According to r2SCAN meta-GGA, SrMg2Ag4Zn in R-3m has a quadrupole coupling size (Mg) of 5.27 MHz, a highest NQR line (Mg) of 1.58 MHz, a field gradient Vzz (Zn) of 0.47 ×10²¹ V/m², a field gradient's asymmetry (Zn) of 0.00, a quadrupole coupling size (Zn) of 1.39 MHz and a highest NQR line (Zn) of 0.416 MHz.
At the r2SCAN meta-GGA level, VRuRhGa in P4mm shows a quadrupole coupling size (Ga) of 11.8 MHz and a highest NQR line (Ga) of 5.92 MHz.
According to r2SCAN+rVV10, Tl5AsS4Cl2 in Amm2 has a quadrupole coupling size (Cl) of 6.65 MHz and a highest NQR line (Cl) of 3.33 MHz.
At the r2SCAN meta-GGA level, HfTaCu in P4/nmm shows a quadrupole coupling size (Ta) of 1252 MHz, a highest NQR line (Ta) of 268 MHz, a field gradient Vzz (Cu) of -0.26 ×10²¹ V/m², a field gradient's asymmetry (Cu) of 0.00, a quadrupole coupling size (Cu) of 1.39 MHz and a highest NQR line (Cu) of 0.695 MHz.
At the r2SCAN meta-GGA level, LaGaGe in P3m1 shows a quadrupole coupling size (Ga) of 11.5 MHz, a highest NQR line (Ga) of 5.73 MHz, a field gradient Vzz (Ge) of -3.91 ×10²¹ V/m², a field gradient's asymmetry (Ge) of 0.00, a quadrupole coupling size (Ge) of 18.5 MHz and a highest NQR line (Ge) of 3.09 MHz.
According to r2SCAN meta-GGA, Au5Ge2Bi2 in C2/m has a quadrupole coupling size (Bi) of 166 MHz and a highest NQR line (Bi) of 25.8 MHz.
At the r2SCAN meta-GGA level, ordered Zr0.5Ti0.5As in P6_3mc shows a quadrupole coupling size (Ti) of 11.7 MHz and a highest NQR line (Ti) of 2.51 MHz.
According to r2SCAN+rVV10, BaSr2Zn2Ga2 in R-3m has a quadrupole coupling size (Sr) of 17.2 MHz, a highest NQR line (Sr) of 2.87 MHz, a field gradient Vzz (Zn) of 8.17 ×10²¹ V/m², a field gradient's asymmetry (Zn) of 0.00, a quadrupole coupling size (Zn) of 24.1 MHz and a highest NQR line (Zn) of 7.23 MHz.